| compound | symmetry | theory | mean altermagnetic splitting ⟨ΔE⟩ (GGA-PBE) [eV] | PBE maximum altermagnetic splitting ΔE_max [eV] | max. site magmom (PBE) [μ_B] |
|---|---|---|---|---|---|
| Mn₃Se₂S | Cmcm | PBE, unrelaxed | 0.210 | 0.93 | 4.07 |